Computed values

BiCuO4 (Cmmm), -0.5% biaxial strain in the (001) plane | PBEsol+DMFT | largest screened d-shell local moment in the paramagnetic phase 0.334 μ_B | largest instantaneous d-shell magnetic moment 0.988 μ_B | quasiparticle mass enhancement 1.529
Mn2NiPt9 (P-3m1), +2.4% biaxial strain in the (0001) plane, other dimensions held | PBEsol+DMFT | largest screened d-shell local moment in the paramagnetic phase 4.002 μ_B | largest instantaneous d-shell magnetic moment 4.103 μ_B
Mn4CuS8 (F-43m), (001) surface, 13.8 Å film | PBEsol+DMFT (remark: not the ground state) | largest screened d-shell local moment in the paramagnetic phase 3.458 μ_B | largest instantaneous d-shell magnetic moment 3.646 μ_B
tetragonal NiPd2 (I4/mmm), uniaxial strain ε = +2% along [001] | PBEsol+DMFT | largest screened d-shell local moment in the paramagnetic phase 0.733 μ_B | largest instantaneous d-shell magnetic moment 1.063 μ_B
monoclinic Te4Ti3 (C2/m) | PBEsol+DMFT | largest screened d-shell local moment in the paramagnetic phase 0.452 μ_B | largest instantaneous d-shell magnetic moment 1.679 μ_B | quasiparticle mass enhancement 1.355
monoclinic Ba2LaO6Rh (C2/m) | PBEsol+DMFT | largest screened d-shell local moment in the paramagnetic phase 1.427 μ_B | largest instantaneous d-shell magnetic moment 1.908 μ_B
MnFe3 (Pm-3m) | PBEsol+DMFT | largest screened d-shell local moment in the paramagnetic phase 3.026 μ_B | largest instantaneous d-shell magnetic moment 3.365 μ_B
monoclinic Co10CrW (Cm) | PBEsol+DMFT | largest screened d-shell local moment in the paramagnetic phase 0.569 μ_B | largest instantaneous d-shell magnetic moment 2.068 μ_B | quasiparticle mass enhancement 1.825
VCo3Se6 (R-3) | PBEsol+DMFT | largest screened d-shell local moment in the paramagnetic phase 1.784 μ_B | largest instantaneous d-shell magnetic moment 2.324 μ_B
tetragonal Cu3FeNi3 (I4mm) | PBEsol+DMFT | largest screened d-shell local moment in the paramagnetic phase 2.136 μ_B | largest instantaneous d-shell magnetic moment 2.533 μ_B
tetragonal Co3Pt (I4/mmm), uniaxial strain ε = -1.5% along [001] | PBEsol+DMFT | largest screened d-shell local moment in the paramagnetic phase 0.902 μ_B | largest instantaneous d-shell magnetic moment 1.669 μ_B | quasiparticle mass enhancement 2.338
Ba3HfMn2O9 (P3m1) | PBEsol+DMFT | largest screened d-shell local moment in the paramagnetic phase 2.968 μ_B | largest instantaneous d-shell magnetic moment 3.171 μ_B